Calculated properties

Within HSE06, SeSnTi in P4/nmm is found to have a highest Ti on-site moment magnitude within atom-centered spheres of 0.41 Bohr magnetons.

DMACuCl3 in P-1 was studied in r2SCAN+rVV10, where its effective density of states at the valence band edge at room temperature equals 4.7e+20 cm⁻³, its valence-band separation Ev1 − Ev2 within the VBM spin channel equals 0.15 eV and its energy distance to the opposite-spin VBM equals 0.16 eV.

Within r2SCAN, HfMg3Pt4 in Pmma is found to have an imaginary part of the interband dielectric function at 3 eV of 11 and an imaginary part of the interband dielectric function at 5 eV of 7.0.

The Ga_Nb defect in trilithium niobate in I-43m (sublattice concentration 1/4) was studied in WC, where its total spin moment per cell equals 2 Bohr magnetons and its largest single-site spin moment (m_max) equals 0.344 Bohr magnetons.

Within LDA, BaSrZnGe in R3m is found to have a density of states N(E) averaged over approximately EF ± 0.2 eV of 0.487 states/eV per atom and a mean Fermi velocity ⟨vF⟩ of 2.882 10⁵ m/s.

Within r2SCAN+rVV10, HgCdS2 in P3m1 is found to have a hull distance of 25 meV per atom, an E_coh of 2.55 eV atom⁻¹, a crystallographic density Dx of 6.18 g/cc and a heat of formation with spin-orbit effects included of -0.494 eV atom⁻¹.

Within r2SCAN, scandium orthovanadate in P21/c is found to have a hull distance of 136 meV per atom, an E_coh of 6.35 eV atom⁻¹ and a crystallographic density Dx of 4.11 g/cc. Experiment gives ScVO4 (I41/amd) a density of 3600 kg/m³.

Ca4AuSnN2 in Amm2 was studied in r2SCAN, where its PDOS(EF) of calcium 3d orbitals per eV per atom of Ca equals 0.097, its PDOS(EF) of gold 5d orbitals per eV per atom of Au equals 0.059, its PDOS(EF) of tin 5s orbitals per eV per atom of Sn equals 0.030, its PDOS(EF) of tin 5p orbitals per eV per atom of Sn equals 0.57 and its PDOS(EF) of nitrogen 2p orbitals per eV per atom of N equals 0.095.

ruthenium tetraoxide in C2/c (2 GPa) was studied in r2SCAN+D3(BJ), where its electron effective mass m* equals 2.52 mₑ.

NbPd4Pt4 in I4/mmm was studied in r2SCAN (remark: metallic, and in good metals electrons carry most of the heat), where its Pugh ratio (K/G) equals 3.04, its longitudinal acoustic velocity equals 4.57 km/s, its transverse elastic wave velocity vt equals 2.18 km/s, its average sound velocity equals 2.46 km/s, its Debye temperature equals 295 K and its glass limit of κ_lat equals 0.81 W/m·K.

Sn on W's site in Cu6SnWS8 in F-43m (in the growth that favours it most) was studied in r2SCAN with HSE06 band edges, where its formation energy at the VBM for charge state -2 equals 4.95 eV.

Within RPBE, the ordered RhIn0.75Ga0.25(104) surface in P4/mmm (remark: on (104), nearest to Rh) is found to have a dissociative adsorption barrier of gas-phase O2 (RPBE) of 0.01 eV.